Calculated properties

r2SCAN run on tetragonal Na2[B(OH)4]Cl (No. 129) finished: quadrupole coupling size (Cl) = 2.25 MHz, highest NQR line (Cl) = 1.12 MHz
r2SCAN+rVV10 run on tetragonal K2ReCl5F (No. 107) finished: quadrupole coupling size (Re) = 545 MHz, highest NQR line (Re) = 163 MHz, field gradient Vzz (F) = 10.7 ×10²¹ V/m², field gradient's asymmetry (F) = 0.00
r2SCAN run on orthorhombic BaNi2Cu3 (No. 63) finished: quadrupole coupling size (Ni) = 2.01 MHz, highest NQR line (Ni) = 1.12 MHz
r2SCAN run on orthorhombic MoCrB3 (No. 63) finished: quadrupole coupling size (Cr) = 8.86 MHz, highest NQR line (Cr) = 4.68 MHz
r2SCAN+U run on rhombohedral CaNi3(CO3)4 (No. 155) finished: quadrupole coupling size (Ni) = 2.72 MHz, highest NQR line (Ni) = 1.36 MHz
r2SCAN+rVV10 run on monoclinic Rb2NaYCl6 (No. 14) finished: quadrupole coupling size (Na) = 0.190 MHz, highest NQR line (Na) = 0.098 MHz, field gradient Vzz (Y) = 0.36 ×10²¹ V/m², field gradient's asymmetry (Y) = 0.82
r2SCAN+rVV10 run on monoclinic Ba2Bi2O2S3 (No. 12) finished: quadrupole coupling size (Bi) = 498 MHz, highest NQR line (Bi) = 83.0 MHz, field gradient Vzz (O) = 8.48 ×10²¹ V/m², field gradient's asymmetry (O) = 0.08, quadrupole coupling size (O) = 5.25 MHz, highest NQR line (O) = 1.57 MHz
r2SCAN run on Hf2GaN (P63/mmc) finished: quadrupole coupling size (Ga) = 61.0 MHz, highest NQR line (Ga) = 30.5 MHz, field gradient Vzz (N) = -0.19 ×10²¹ V/m², field gradient's asymmetry (N) = 0.00, quadrupole coupling size (N) = 0.093 MHz, highest NQR line (N) = 0.070 MHz
r2SCAN run on rhombohedral BiScF6 (No. 148) finished: quadrupole coupling size (Sc) = 1.52 MHz, highest NQR line (Sc) = 0.326 MHz, field gradient Vzz (F) = 6.85 ×10²¹ V/m², field gradient's asymmetry (F) = 0.14
r2SCAN run on rhombohedral LaHf2Co9 (No. 166) finished: quadrupole coupling size (Hf) = 612 MHz, highest NQR line (Hf) = 131 MHz
r2SCAN run on monoclinic Ti3TaMn (No. 12) finished: quadrupole coupling size (Mn) = 18.8 MHz, highest NQR line (Mn) = 5.52 MHz
r2SCAN run on orthorhombic CaAu4Ge (No. 51) finished: quadrupole coupling size (Ge) = 46.2 MHz, highest NQR line (Ge) = 7.69 MHz
r2SCAN run on CaMg3(CO3)4 (R32) finished: quadrupole coupling size (Mg) = 1.59 MHz, highest NQR line (Mg) = 0.430 MHz
r2SCAN run on orthorhombic ScZn2In (No. 63) finished: quadrupole coupling size (Zn) = 9.09 MHz, highest NQR line (Zn) = 2.71 MHz, field gradient Vzz (In) = 11.3 ×10²¹ V/m², field gradient's asymmetry (In) = 0.39, quadrupole coupling size (In) = 210 MHz, highest NQR line (In) = 34.6 MHz
r2SCAN+U run on orthorhombic CaVSi4O11 (No. 33) finished: quadrupole coupling size (V) = 9.32 MHz, highest NQR line (V) = 1.99 MHz
r2SCAN run on Sr2NCl (R-3m) finished: quadrupole coupling size (N) = 0.556 MHz, highest NQR line (N) = 0.417 MHz, field gradient Vzz (Cl) = 1.71 ×10²¹ V/m², field gradient's asymmetry (Cl) = 0.00, quadrupole coupling size (Cl) = 3.37 MHz, highest NQR line (Cl) = 1.69 MHz
r2SCAN run on KLuGe2O6 (C2/c) finished: quadrupole coupling size (Lu) = 1066 MHz, highest NQR line (Lu) = 226 MHz, field gradient Vzz (Ge) = -8.93 ×10²¹ V/m², field gradient's asymmetry (Ge) = 0.15, quadrupole coupling size (Ge) = 42.3 MHz, highest NQR line (Ge) = 7.04 MHz
r2SCAN+rVV10 run on monoclinic CsRbSiTe2S (No. 12) finished: quadrupole coupling size (Rb) = 10.1 MHz, highest NQR line (Rb) = 5.09 MHz, field gradient Vzz (Si) = -2.25 ×10²¹ V/m², field gradient's asymmetry (Si) = 0.95, field gradient Vzz (S) = -13.1 ×10²¹ V/m², field gradient's asymmetry (S) = 0.52
r2SCAN+U run on orthorhombic LaTi2O5 (No. 59) finished: quadrupole coupling size (Ti) = 29.1 MHz, highest NQR line (Ti) = 6.10 MHz
r2SCAN run on tetragonal ScNbCo2 (No. 123) finished: quadrupole coupling size (Nb) = 29.0 MHz, highest NQR line (Nb) = 4.84 MHz, field gradient Vzz (Co) = 0.49 ×10²¹ V/m², field gradient's asymmetry (Co) = 0.00, quadrupole coupling size (Co) = 4.96 MHz, highest NQR line (Co) = 1.06 MHz
r2SCAN run on tetragonal Ca2Mg (No. 139) finished: quadrupole coupling size (Mg) = 0.441 MHz, highest NQR line (Mg) = 0.132 MHz
r2SCAN+rVV10 run on monoclinic Rb2USb2Se6 (No. 12) finished: quadrupole coupling size (Sb) = 43.1 MHz, highest NQR line (Sb) = 12.7 MHz
r2SCAN run on SrCaY2In4 (R-3m) finished: quadrupole coupling size (Ca) = 0.053 MHz, highest NQR line (Ca) = 0.011 MHz, field gradient Vzz (Y) = 0.23 ×10²¹ V/m², field gradient's asymmetry (Y) = 0.00
r2SCAN+rVV10 run on monoclinic K2Au2ThSe4 (No. 12) finished: quadrupole coupling size (Th) = 1186 MHz, highest NQR line (Th) = 330 MHz
r2SCAN run on LaCrO4F (C2/m) finished: quadrupole coupling size (Cr) = 11.4 MHz, highest NQR line (Cr) = 5.88 MHz, field gradient Vzz (F) = 2.02 ×10²¹ V/m², field gradient's asymmetry (F) = 0.77
r2SCAN run on TiTaMn2Ir2Al2 (P-4m2) finished: quadrupole coupling size (Ta) = 107 MHz, highest NQR line (Ta) = 22.2 MHz, field gradient Vzz (Mn) = -5.45 ×10²¹ V/m², field gradient's asymmetry (Mn) = 0.80, quadrupole coupling size (Mn) = 43.4 MHz, highest NQR line (Mn) = 11.9 MHz
r2SCAN run on trigonal BaNbTeO6 (No. 163) finished: quadrupole coupling size (Nb) = 20.2 MHz, highest NQR line (Nb) = 3.37 MHz, field gradient Vzz (Te) = 0.17 ×10²¹ V/m², field gradient's asymmetry (Te) = 0.00, field gradient Vzz (O) = 7.81 ×10²¹ V/m², field gradient's asymmetry (O) = 0.20
r2SCAN run on orthorhombic SrNi2Sn2 (No. 70) finished: quadrupole coupling size (Ni) = 7.02 MHz, highest NQR line (Ni) = 3.69 MHz, field gradient Vzz (Sn) = 21.7 ×10²¹ V/m², field gradient's asymmetry (Sn) = 0.28
r2SCAN run on orthorhombic Sr3Ni2Cu4P6 (No. 71) finished: quadrupole coupling size (Cu) = 9.85 MHz, highest NQR line (Cu) = 5.02 MHz
r2SCAN run on SrO2 (Immm) finished: quadrupole coupling size (O) = 18.7 MHz, highest NQR line (O) = 5.61 MHz
r2SCAN run on SrCo2GeN (Cmcm) finished: quadrupole coupling size (Co) = 63.6 MHz, highest NQR line (Co) = 13.5 MHz, field gradient Vzz (Ge) = 4.96 ×10²¹ V/m², field gradient's asymmetry (Ge) = 0.24, quadrupole coupling size (Ge) = 23.5 MHz, highest NQR line (Ge) = 3.90 MHz
r2SCAN+rVV10 run on orthorhombic Cs2Ag2TiSe4 (No. 21) finished: quadrupole coupling size (Ti) = 7.77 MHz, highest NQR line (Ti) = 1.66 MHz, field gradient Vzz (Se) = 9.16 ×10²¹ V/m², field gradient's asymmetry (Se) = 0.72